Calculated properties

* NiCo2 (I41/amd, #141): PBEsol+DMFT Sommerfeld parameter γ 57.36 mJ/(mol K²)
* Al4NiCo2Ir (R-3m, #166): PBEsol+DMFT Sommerfeld parameter γ 30.336 mJ/(mol K²)
* Bi3O5 (C2/m, #12): r2SCAN ΔE_hull 70 meV/atom, atomization energy per atom 3.78 eV per atom, density of states at the Fermi energy 0.09 per eV per atom, band-structure Sommerfeld coefficient γ_band 1.76 mJ/(mol K²), density 9.05 g/cm³, SOC-corrected formation energy -0.982 eV per atom
* GaAgSeTe (I212121, #24): PBEsol lowest zone-center optical phonon frequency (negative if imaginary) 22.25 cm^-1, mean linear thermal expansivity at 300 K 5.507 10⁻⁶/K, mean Gruneisen parameter ⟨γ⟩ (300 K) 0.593, isobaric heat capacity C_p at T = 300 K 96.28 J/(mol K), standard entropy at 298.15 K 171.68 J/(mol K)
* Rh2HfMg (Fm-3m, #225): r2SCAN ΔE_hull 0.0 meV/atom, atomization energy per atom 5.64 eV per atom, density of states at the Fermi energy 0.20 per eV per atom, band-structure Sommerfeld coefficient γ_band 1.92 mJ/(mol K²), density 10.71 g/cm³, SOC-corrected formation energy -0.909 eV per atom
* B1 MgS: r²SCAN+rVV10, quasi-harmonic to first order, at constant pressure, with the electrons' part, if any C_P (r²SCAN, T = 300 K) 46.0 J/(mol K) [measured: heat capacity 45.6 J/(mol K) (298 K)]
* ScSi3 (Cmcm, #63): r2SCAN ΔE_hull 113 meV/atom, atomization energy per atom 4.83 eV per atom, density of states at the Fermi energy 0.30 per eV per atom, band-structure Sommerfeld coefficient γ_band 2.80 mJ/(mol K²), density 3.22 g/cm³
* YSr4Se5 (I4/m, #87): r²SCAN+rVV10 ΔE_hull 36 meV/atom, atomization energy per atom 4.85 eV per atom, density of states at the Fermi energy 0.26 per eV per atom, band-structure Sommerfeld coefficient γ_band 6.1 mJ/(mol K²), density 4.85 g/cm³